First-principles data

crystal & symmetry & case & functional & result & experiment \\
\hline
SmCo2Si2 & I4/mmm & - & PBEsol+DMFT & γ 7.495 mJ/(mol K²) & - \\
hexagonal Sn$_{2}$Zn$_{2}$ScY & P6$_{3}$/mmc & - & r²SCAN & E$_{hull}$ 0.0 meV per atom; cohesive energy E$_{c}$ 3.54 eV atom⁻¹; D(E$_{F}$) 0.16 per eV per atom; γ$_{band}$ 2.28 mJ/(mol K²); density 6.34 g cm⁻³; heat of formation with spin-orbit effects included -0.609 eV atom⁻¹ & - \\
orthorhombic GaMg$_{2}$SbN$_{4}$ & Pmn2$_{1}$ & - & r²SCAN & vibrational entropy at 50 K 5.6 J/(mol K); vibrational entropy at 100 K 25.6 J/(mol K); vibrational entropy at 200 K 77.6 J/(mol K); vibrational entropy at 298 K 127.2 J/(mol K); vibrational entropy at 600 K 241.6 J/(mol K); vibrational entropy at 1000 K 337.6 J/(mol K) & - \\
trigonal TiHfN & P3m1 & - & r²SCAN & E$_{hull}$ 65 meV per atom; cohesive energy E$_{c}$ 6.63 eV atom⁻¹; D(E$_{F}$) 0.84 per eV per atom; γ$_{band}$ 5.97 mJ/(mol K²); density 9.52 g cm⁻³; heat of formation with spin-orbit effects included -1.350 eV atom⁻¹ & - \\
Hf5Si3 & P63/mcm & - & r²SCAN & E$_{hull}$ 38 meV per atom; cohesive energy E$_{c}$ 6.51 eV atom⁻¹; D(E$_{F}$) 0.36 per eV per atom; γ$_{band}$ 6.80 mJ/(mol K²); density 11.05 g cm⁻³; heat of formation with spin-orbit effects included -0.788 eV atom⁻¹ & density = 10.8 g/cm³ (D8_8 hexagonal, calculated from lattice constants), formation enthalpy = -559 kJ/mol (298 K) \\
ordered Ba0.5Sr0.5AgP & P-3m1, no. 164 & - & r²SCAN & lowest ω$_{opt}$(Γ) (< 0 if imaginary) 75.28 1/cm; orientation-averaged linear thermal expansion coefficient α$_{L}$(300 K) 14.74 ppm/°C; CTE perpendicular to c at 300 K 13.94 ppm/°C; linear thermal expansion coefficient parallel to the c axis at 300 K 16.33 ppm/°C; Grüneisen coefficient at a temperature of 300 K 1.568; isobaric heat capacity C$_{p}$ at T = 300 K 73.08 J/(mol K) & - \\
orthorhombic ZnMg$_{2}$F$_{6}$ & Pnnm & - & r²SCAN & isochoric molar heat capacity at 50 K 21.6 J/(mol K); isochoric molar heat capacity at 100 K 74.7 J/(mol K); isochoric molar heat capacity at 200 K 152.1 J/(mol K); isochoric molar heat capacity at 298 K 185.4 J/(mol K); isochoric molar heat capacity at 600 K 213.3 J/(mol K); isochoric molar heat capacity at 1000 K 220.5 J/(mol K) & - \\
orthorhombic RhCaSr$_{2}$ & Cmcm & - & r2SCAN+rVV10 & E$_{hull}$ 36 meV per atom; cohesive energy E$_{c}$ 3.16 eV atom⁻¹; D(E$_{F}$) 0.62 per eV per atom; γ$_{band}$ 5.84 mJ/(mol K²); density 3.84 g cm⁻³ & - \\
tetragonal CoFeSc$_{4}$ & P4/mmm & - & PBEsol+DMFT & γ 15.612 mJ/(mol K²) & - \\
CrTaTe4 (chromium tantalum telluride) & C2/m & - & r2SCAN+rVV10 & E$_{hull}$ 18 meV per atom; cohesive energy E$_{c}$ 4.08 eV atom⁻¹; D(E$_{F}$) 0.13 per eV per atom; γ$_{band}$ 1.80 mJ/(mol K²); density 7.42 g cm⁻³; heat of formation with spin-orbit effects included -0.393 eV atom⁻¹ & - \\
tetragonal ZrHfCO & P4/mmm & - & PBEsol & entropy (298.15 K) 88.48 J/(mol K) & - \\
orthorhombic SrAlO$_{4}$B & Pccn & - & r²SCAN & vibrational entropy at 50 K 9.1 J/(mol K); vibrational entropy at 100 K 32.9 J/(mol K); vibrational entropy at 200 K 80.5 J/(mol K); vibrational entropy at 298 K 121.1 J/(mol K); vibrational entropy at 600 K 213.5 J/(mol K); vibrational entropy at 1000 K 294.0 J/(mol K) & - \\
triclinic Cu$_{3}$As$_{2}$O$_{8}$ & P$\bar{1}$ & - & r²SCAN & isochoric molar heat capacity at 50 K 42 J/(mol K); isochoric molar heat capacity at 100 K 105 J/(mol K); isochoric molar heat capacity at 200 K 191 J/(mol K); isochoric molar heat capacity at 298 K 239 J/(mol K); isochoric molar heat capacity at 600 K 295 J/(mol K); isochoric molar heat capacity at 1000 K 313 J/(mol K) & - \\
hexagonal GaPd$_{2}$Co$_{2}$Sb & P$\bar{6}$m2 & - & PBEsol+DMFT & γ 15.522 mJ/(mol K²) & - \\
hexagonal VS & P$\bar{6}$m2 & - & PET-OMAD-S (machine-learned potential) & lowest ω$_{opt}$(Γ) (< 0 if imaginary) 398.5 1/cm; orientation-averaged linear thermal expansion coefficient α$_{L}$(300 K) 8.875 ppm/°C; CTE perpendicular to c at 300 K 8.725 ppm/°C; linear thermal expansion coefficient parallel to the c axis at 300 K 9.175 ppm/°C; Grüneisen coefficient at a temperature of 300 K 1.667; isobaric heat capacity C$_{p}$ at T = 300 K 42.40 J/(mol K) & - \\
NdNi12B6 & Cmc21 & - & r²SCAN & E$_{hull}$ 0.0 meV per atom; D(E$_{F}$) 0.45 per eV per atom; γ$_{band}$ 20.1 mJ/(mol K²); density 7.94 g cm⁻³ & - \\
MgZr6Te2 & P-62m & - & r²SCAN & E$_{hull}$ 87 meV per atom; cohesive energy E$_{c}$ 4.91 eV atom⁻¹; D(E$_{F}$) 0.41 per eV per atom; γ$_{band}$ 8.64 mJ/(mol K²); density 6.75 g cm⁻³; heat of formation with spin-orbit effects included -0.422 eV atom⁻¹ & - \\
orthorhombic CoIr$_{3}$(100) & Imm2 & 6.7-Å-thick slab & PBEsol+DMFT & γ 32.876 mJ/(mol K²) & - \\
Ni3(AsO4)2 & Cmce & - & r2SCAN+U & isochoric molar heat capacity at 50 K 23 J/(mol K); isochoric molar heat capacity at 100 K 86 J/(mol K); isochoric molar heat capacity at 200 K 182 J/(mol K); isochoric molar heat capacity at 298 K 235 J/(mol K); isochoric molar heat capacity at 600 K 295 J/(mol K); isochoric molar heat capacity at 1000 K 313 J/(mol K) & Ni3(AsO4)2 (phase not stated): heat capacity = 265.4 J/(mol K) (298.15 K) \\
FeInHf2O6 & P21/c & - & PET-OMat, harmonic, on a structure that the potential relaxed and DFT didn't & edge ratio ν$_{high}$/ν$_{low}$ of the lowest-lying vibrational band gap predicted by an ML potential (1 for a gapless spectrum) 1; zero-point energy from a machine-learned potential 59.7 meV per atom; vibrational contribution to the entropy at T = 298 K (ML potential) 223 J/(mol K) & - \\
monoclinic Zn$_{2}$Cu$_{2}$Sc & P2$_{1}$/m & - & r²SCAN & E$_{hull}$ 78 meV per atom; cohesive energy E$_{c}$ 3.17 eV atom⁻¹; D(E$_{F}$) 0.36 per eV per atom; γ$_{band}$ 4.30 mJ/(mol K²); density 6.57 g cm⁻³ & - \\
monoclinic Ga$_{8}$Mo$_{2}$W & C2/m & - & r²SCAN & E$_{hull}$ 84 meV per atom; cohesive energy E$_{c}$ 3.89 eV atom⁻¹; D(E$_{F}$) 0.06 per eV per atom; γ$_{band}$ 1.6 mJ/(mol K²); density 9.37 g cm⁻³; heat of formation with spin-orbit effects included -0.069 eV atom⁻¹ & - \\
TbWB4 & Pbam & - & r²SCAN & isochoric molar heat capacity at 50 K 12.6 J/(mol K); isochoric molar heat capacity at 100 K 35.4 J/(mol K); isochoric molar heat capacity at 200 K 71.4 J/(mol K); isochoric molar heat capacity at 298 K 98.4 J/(mol K); isochoric molar heat capacity at 600 K 132.0 J/(mol K); isochoric molar heat capacity at 1000 K 142.8 J/(mol K) & - \\
Cu3Au-type InPt$_{3}$ & - & - & r²SCAN & SC gap 0.046 meV; London penetration length 47 nm; coherence length 1400 nm; electronic specific heat coefficient γ including electron-phonon enhancement 11 mJ/(K² mol of formula units); density of states at the Fermi level for both spins 0.81 per eV per atom; unscreened plasma energy ħω_pl 5.0 eV & Sommerfeld coefficient = 8.28 mJ/(mol K²) (Cu3Au type) \\